rhombohedral Sr2Pd6SnP (R-3m) by r2SCAN meta-GGA -> partial DOS of Sr 4d states at EF per eV and Sr atom 0.31, partial DOS of Pd 4d states at EF per eV and Pd atom 0.29, partial DOS of Sn 5s states at EF per eV and Sn atom 0.018, partial DOS of Sn 5p states at EF per eV and Sn atom 1.09, partial DOS of P 3p states at EF per eV and P atom 0.24
tetragonal LaIr4Ge2 (P4_2/mnm) by r2SCAN meta-GGA -> partial DOS of La 5d states at EF per eV and La atom 0.17, partial DOS of La 4f states at EF per eV and La atom 0.046, partial DOS of Ir 5d states at EF per eV and Ir atom 0.53, partial DOS of Ge 4s states at EF per eV and Ge atom 0.025, partial DOS of Ge 4p states at EF per eV and Ge atom 0.15
La8Co3Au2 (C2/m) by r2SCAN meta-GGA -> partial DOS of La 5d states at EF per eV and La atom 1.05, partial DOS of La 4f states at EF per eV and La atom 0.094, partial DOS of Co 3d states at EF per eV and Co atom 0.28, partial DOS of Au 5d states at EF per eV and Au atom 0.050
tetragonal NbRu3Al2 (P4/mmm) by r2SCAN meta-GGA -> partial DOS of Nb 4d states at EF per eV and Nb atom 0.25, partial DOS of Ru 4d states at EF per eV and Ru atom 0.42, partial DOS of Al 3p states at EF per eV and Al atom 0.14